the Ge0.5Si0.5–Sn0.0625Si0.9375 heterointerface on Ge0.5Si0.5(001) was studied in HSE06 with spin–orbit coupling, where its conduction-band edge of the second layer above that of the first layer equals -0.302 eV, its valence-band edge of the first layer above that of the second layer equals 0.193 eV, its calculated energy gap of the first layer equals 0.968 eV and its calculated energy gap of the second layer equals 0.859 eV.